Calculated properties

Calculations on GaRhNb in P6$_3$/mmc, No. 194 with r2SCAN meta-GGA yield an absorption of a small sphere in water (400 to 700 nm) of 10 μm²/μm³ and an absorption of a small sphere in water (700 to 1350 nm) of 3.3 μm²/μm³. Calculations on Ga$_6$ZnAg in C2/m, No. 12 with r2SCAN meta-GGA yield an absorption of a small sphere in water (400 to 700 nm) of 6.0 μm²/μm³ and an absorption of a small sphere in water (700 to 1350 nm) of 1.8 μm²/μm³. With r2SCAN meta-GGA, we obtain for Y2Rh4SnGe3 in P-4m2 an absorption of a small sphere in water (400 to 700 nm) of 21 μm²/μm³ and an absorption of a small sphere in water (700 to 1350 nm) of 5.8 μm²/μm³. Calculations on Zn$_3$Mg in R$\bar{3}$m, No. 166 with r2SCAN meta-GGA yield an absorption of a small sphere in water (400 to 700 nm) of 7.1 μm²/μm³ and an absorption of a small sphere in water (700 to 1350 nm) of 2.5 μm²/μm³. With r2SCAN meta-GGA, we obtain for PdNiYGe$_2$ in I$\bar{4}$m2, No. 119 an absorption of a small sphere in water (400 to 700 nm) of 21 μm²/μm³ and an absorption of a small sphere in water (700 to 1350 nm) of 7.6 μm²/μm³. Calculations on AlRh$_5$Ti$_4$ in P4/mmm, No. 123 with r2SCAN meta-GGA yield an absorption of a small sphere in water (400 to 700 nm) of 12 μm²/μm³ and an absorption of a small sphere in water (700 to 1350 nm) of 5.1 μm²/μm³. Calculations on AlMnP in Pnma, No. 62 with r2SCAN meta-GGA yield an absorption of a small sphere in water (400 to 700 nm) of 9.8 μm²/μm³ and an absorption of a small sphere in water (700 to 1350 nm) of 3.5 μm²/μm³. With r2SCAN meta-GGA, we obtain for Zn$_2$Pt$_3$Ba$_3$ in Cmcm, No. 63 an absorption of a small sphere in water (400 to 700 nm) of 19 μm²/μm³ and an absorption of a small sphere in water (700 to 1350 nm) of 7.5 μm²/μm³. With r2SCAN meta-GGA, we obtain for Zn$_2$Au$_2$PdLa in Cmmm, No. 65 an absorption of a small sphere in water (400 to 700 nm) of 25 μm²/μm³ and an absorption of a small sphere in water (700 to 1350 nm) of 4.7 μm²/μm³. With r2SCAN meta-GGA, we obtain for Ga$_4$Rh$_2$Y$_3$ in C2/m, No. 12 an absorption of a small sphere in water (400 to 700 nm) of 20 μm²/μm³ and an absorption of a small sphere in water (700 to 1350 nm) of 5.0 μm²/μm³. With r2SCAN meta-GGA, we obtain for Nb$_6$C$_2$N in P$\bar{3}$m1, No. 164 an absorption of a small sphere in water (400 to 700 nm) of 12 μm²/μm³ and an absorption of a small sphere in water (700 to 1350 nm) of 4.3 μm²/μm³. With r2SCAN meta-GGA, we obtain for Ga$_3$Ho in P6$_3$/mmc, No. 194 an absorption of a small sphere in water (400 to 700 nm) of 9.6 μm²/μm³ and an absorption of a small sphere in water (700 to 1350 nm) of 3.0 μm²/μm³. Calculations on γ-Zn$_{11}$Ir$_2$ with r2SCAN meta-GGA yield an absorption of a small sphere in water (400 to 700 nm) of 11 μm²/μm³ and an absorption of a small sphere in water (700 to 1350 nm) of 5.8 μm²/μm³. With r2SCAN meta-GGA, we obtain for Au$_5$RhY$_6$ in Immm, No. 71 an absorption of a small sphere in water (400 to 700 nm) of 30 μm²/μm³ and an absorption of a small sphere in water (700 to 1350 nm) of 6.7 μm²/μm³. Calculations on Al$_4$IrY in Cmcm, No. 63 with r2SCAN meta-GGA yield an absorption of a small sphere in water (400 to 700 nm) of 14 μm²/μm³ and an absorption of a small sphere in water (700 to 1350 nm) of 4.6 μm²/μm³. With r2SCAN meta-GGA, we obtain for Sc$_2$YN in R$\bar{3}$m, No. 166 an absorption of a small sphere in water (400 to 700 nm) of 25 μm²/μm³ and an absorption of a small sphere in water (700 to 1350 nm) of 8.0 μm²/μm³. With r2SCAN+rVV10, we obtain for PdLa$_2$Sb$_2$ in P6$_3$mc, No. 186 an absorption of a small sphere in water (400 to 700 nm) of 13 μm²/μm³ and an absorption of a small sphere in water (700 to 1350 nm) of 3.9 μm²/μm³. With r2SCAN meta-GGA, we obtain for CuPt$_2$Ti in Pmmn, No. 59 an absorption of a small sphere in water (400 to 700 nm) of 10 μm²/μm³ and an absorption of a small sphere in water (700 to 1350 nm) of 3.8 μm²/μm³. With r2SCAN meta-GGA, we obtain for RuGe in Pnma, No. 62 an absorption of a small sphere in water (400 to 700 nm) of 12 μm²/μm³ and an absorption of a small sphere in water (700 to 1350 nm) of 4.2 μm²/μm³. Calculations on NiLa in Cmcm, No. 63 with r2SCAN meta-GGA yield an absorption of a small sphere in water (400 to 700 nm) of 15 μm²/μm³ and an absorption of a small sphere in water (700 to 1350 nm) of 5.1 μm²/μm³. Calculations on ZnIr$_2$Ru in P4/mmm, No. 123 with r2SCAN meta-GGA yield an absorption of a small sphere in water (400 to 700 nm) of 9.2 μm²/μm³ and an absorption of a small sphere in water (700 to 1350 nm) of 2.4 μm²/μm³. Calculations on IrVTa$_2$ in P4$_2$/mmc, No. 131 with r2SCAN meta-GGA yield an absorption of a small sphere in water (400 to 700 nm) of 9.6 μm²/μm³ and an absorption of a small sphere in water (700 to 1350 nm) of 3.1 μm²/μm³. Calculations on AlCu$_3$Ti$_2$ in P6$_3$/mmc, No. 194 with r2SCAN meta-GGA yield an absorption of a small sphere in water (400 to 700 nm) of 20 μm²/μm³ and an absorption of a small sphere in water (700 to 1350 nm) of 4.9 μm²/μm³. Calculations on Al$_2$NbTi in I$\bar{4}$m2, No. 119 with r2SCAN meta-GGA yield an absorption of a small sphere in water (400 to 700 nm) of 13 μm²/μm³ and an absorption of a small sphere in water (700 to 1350 nm) of 5.0 μm²/μm³. Calculations on ScBiS$_2$ in P2/c, No. 13 with r2SCAN+rVV10 yield an absorption of a small sphere in water (400 to 700 nm) of 14 μm²/μm³ and an absorption of a small sphere in water (700 to 1350 nm) of 13 μm²/μm³. With r2SCAN meta-GGA, we obtain for Y2Rh5AgGe2 in P4/mbm an absorption of a small sphere in water (400 to 700 nm) of 17 μm²/μm³ and an absorption of a small sphere in water (700 to 1350 nm) of 4.4 μm²/μm³. Calculations on SrRhSi3 in I4mm with r2SCAN meta-GGA yield an absorption of a small sphere in water (400 to 700 nm) of 19 μm²/μm³ and an absorption of a small sphere in water (700 to 1350 nm) of 4.7 μm²/μm³. With r2SCAN meta-GGA, we obtain for Sc6Rh5 in Immm an absorption of a small sphere in water (400 to 700 nm) of 20 μm²/μm³ and an absorption of a small sphere in water (700 to 1350 nm) of 5.7 μm²/μm³. Calculations on CrZrAs$_2$ in P$\bar{3}$m1, No. 164 with r2SCAN meta-GGA yield an absorption of a small sphere in water (400 to 700 nm) of 16 μm²/μm³ and an absorption of a small sphere in water (700 to 1350 nm) of 6.3 μm²/μm³. With r2SCAN meta-GGA, we obtain for RhNiLaSbP in P4/nmm, No. 129 an absorption of a small sphere in water (400 to 700 nm) of 15 μm²/μm³ and an absorption of a small sphere in water (700 to 1350 nm) of 5.9 μm²/μm³. Calculations on AlV$_3$ in P4/mmm, No. 123 with r2SCAN meta-GGA yield an absorption of a small sphere in water (400 to 700 nm) of 11 μm²/μm³ and an absorption of a small sphere in water (700 to 1350 nm) of 3.3 μm²/μm³. Calculations on EuNi5 in P6/mmm with r2SCAN meta-GGA yield an absorption of a small sphere in water (400 to 700 nm) of 17 μm²/μm³ and an absorption of a small sphere in water (700 to 1350 nm) of 4.7 μm²/μm³.